Computed values

With r2SCAN, we obtain for CaYBe₄Si₄ [P4/mmm] an energy of formation of -0.29 eV per atom.

With PBE, we obtain for NaMn₃O₆ [P1] an energy of formation of -1.70 eV per atom.

Calculations on WO₂I₂ [I4/mmm] with rev-vdW-DF2 yield an energy of formation of -1.32 eV per atom.

With r2SCAN+rVV10, we obtain for Tl₃BiAu₂Te₄ [C2/m] an energy of formation of -0.20 eV per atom.